Simulation summary

ordered Ga$_{0.75}$Al$_{0.25}$N (R3m, no. 160), (11$\bar{2}$0) facet, 6.3 Å film by DFT-HSE06 -> surface electron affinity (EA) 3.42 eV
double perovskite Ca$_3$TeO$_6$, (001) facet, O-terminated, with Ca beneath, from the bulk band edges by DFT-HSE06 -> surface electron affinity (EA) 0.73 eV
CuMg(SeO$_4$)$_2$ (P2$_1$/c, no. 14), (011) facet, O-terminated, with O beneath, from the bulk band edges by DFT-r2SCAN -> surface electron affinity (EA) 6.65 eV
Cs$_2$TeO$_4$ (Pnma, no. 62), (101) facet, terminated by 2 O, with Cs beneath, from the bulk band edges by DFT-r2SCAN -> surface electron affinity (EA) 2.62 eV
Ti(CO$_3$)$_2$ (P2$_1$/c, no. 14), (010) facet, O-terminated, with Ti beneath, from the bulk band edges by DFT-HSE06 -> surface electron affinity (EA) 7.02 eV
Ba$_6$ZrO$_8$ (Fm$\bar{3}$m, no. 225), (100) facet, O-terminated, with Ba$_4$O$_2$ beneath, from the bulk band edges by DFT-HSE06 -> surface electron affinity (EA) 0.03 eV
ZrS2 (R-3m), sheet, 5 layers by MS2 -> surface electron affinity (EA) 5.36 eV
grossite CaAl$_4$O$_7$, (110) facet, O-terminated, with Al, a half layer of O and Al beneath, from the bulk band edges by DFT-HSE06 -> surface electron affinity (EA) 3.49 eV
FrNa$_2$SbS$_4$ (I$\bar{4}$2m, no. 121), (100) facet, 3.7 Å film by TASK -> surface electron affinity (EA) 2.44 eV
SrZrO$_3$ (Cmcm, no. 63), (001) facet, Sr$_2$O$_2$-terminated, with O beneath, from the bulk band edges by DFT-HSE06 -> surface electron affinity (EA) -0.12 eV
SrSnTeO$_6$ (P312, no. 149), (11$\bar{2}$2) facet, O-terminated, with O beneath, from the bulk band edges by DFT-HSE06 -> surface electron affinity (EA) 3.90 eV
AgSnO₅As (#15), (110)-oriented surface, O termination above AgOAs, from the bulk band edges by DFT-r2SCAN -> surface electron affinity (EA) 5.86 eV